r²SCAN+rVV10 predicts that a P4_2/mnm MoO2(101)/F-43m GaP(110) stack (remark: this method failed a lab check: work of separation) has a work of separation of 0.98 J/m².
r²SCAN+rVV10 gives Fm-3m CaF2(111) on Pnma SrZnO2(100), fit 2 a work of separation of 0.504 J/m², a shortest distance across of 2.19 Å and an interface dipole of 0.0256 eV.
r²SCAN+rVV10 gives a Cmcm BaPd(010)/P2_13 FeSi(100) stack (remark: this method failed a lab check: work of separation) a work of separation of 1.86 J/m².
r²SCAN+rVV10 gives a R-3c AlF3(01-12)/Fm-3m BaTe(100) stack a work of separation of 0.643 J/m², a shortest distance across of 2.46 Å and an interface dipole of 1.74 eV.
r²SCAN+rVV10 predicts that P42/mnm TaO2(100) on Fm-3m VH2(111) has a work of separation of 1.78 J/m², a shortest distance across of 1.83 Å and a contact potential of -0.35 eV.
r²SCAN+rVV10 gives P6/mmm LaGa2(10-11) on Cmc21 MoP2(111) a work of separation of 2.29 J/m², a shortest distance across of 2.32 Å and a contact potential of -1.15 eV.
r²SCAN+rVV10 predicts that a Pm-3m CoAl(110)/R-3m Bi2Se3(0001) stack (remark: this method failed a lab check: work of separation) has a work of separation of 1.22 J/m².
r²SCAN+rVV10 predicts that I4/m Ti5Te4(110) on Cmcm SrSn(010) has a work of separation of 0.69 J/m², a shortest distance across of 3.08 Å and a contact potential of 1.70 eV.
r²SCAN+rVV10 predicts that a Pnma GeSe(100)/R-3 CaPtF6(10-11) stack has a work of separation of 0.30 J/m², a shortest distance across of 2.74 Å and an interface dipole of -0.33 eV.
r²SCAN+rVV10 gives Pmmn Ag3Sn(100) on P63/mmc MoTe2(0001) (remark: this method failed a lab check: work of separation) a work of separation of 0.57 J/m².
r²SCAN+rVV10 gives CuZn(110) on B-ended MoB2(0001) (rhombohedral MoB2 structure) a work of separation of 2.91 J/m², a work of adhesion (at most twice the metal's surface energy) of 2.91 J/m², a contact angle of 37 degrees and a spacing of 1.98 Å.
r²SCAN+rVV10 predicts that a Rh(001)/ZnO(10−10) (wurtzite structure) stack (remark: this method failed a lab check: a work of adhesion's change between two substrates) has a work of separation of 2.24 J/m², a work of adhesion (at most twice the metal's surface energy) of 2.24 J/m² and a contact angle of 106 degrees.
r²SCAN+rVV10 predicts that Fm-3m Ir(111) on Fd-3m TiW(111) [bcc (111)] has a work of separation of 6.25 J/m², a shortest distance across of 2.36 Å and a contact potential of 2.28 eV.
r²SCAN+rVV10 gives F-43m GaAs(110) on Pnma YScO3(001) a work of separation of 1.45 J/m², a shortest distance across of 1.93 Å and an interface dipole of 1.09 eV.
r²SCAN+rVV10 gives a CuAu(101)/PbO(001) (litharge structure) stack (remark: this method failed a lab check: a work of adhesion's change between two substrates) a work of separation of 0.67 J/m², a work of adhesion (at most twice the metal's surface energy) of 0.67 J/m² and a contact angle of 121 degrees.
r²SCAN+rVV10 predicts that a Pm-3m ScAl3(111)/Fm-3m Al(111) stack has a work of separation of 2.03 J/m², a shortest distance across of 2.63 Å and a contact potential of 0.232 eV.